Simulation summary

Crystal & Space group & Case & Method & Result \\
\hline
PbZr3O8 & I-42m & - & r2SCAN meta-GGA & enthalpy of formation -3.00 eV/atom \\
AlSr₃As₃ & Cmce & n-type carriers & HSE06 with spin–orbit coupling & maximum S²σ/τ at room temperature for abs(S) ≥ 100 μV/K 2.9 ×10¹⁰ W/(m K² s); maximum S²σ/τ at 600 K for abs(S) ≥ 100 μV/K 11 ×10¹⁰ W/(m K² s) \\
C14H16FeN2O6 & P21/c & - & r2SCAN+rVV10 & hole effective mass parallel to the layers 8.8 m_0; m*_DOS,h 5.3 m_0; VB effective density of states at room temperature 3.1e+20 cm^-3; valence-band separation Ev1 − Ev2 within the VBM spin channel 0.00 eV; separation of the valence-band edges of the two spin channels 1.19 eV \\
SnAg₆Te₄ & Fmm2 & 119Sn Mössbauer resonance & r2SCAN+rVV10 & Sn isomer shift relative to CaSnO₃ or SnO₂ 3.62 mm/s; quadrupole splitting (QS) at the Sn site -0.29 mm/s; principal component of the electric field gradient at the tin site 3.36 ×10²¹ V/m² \\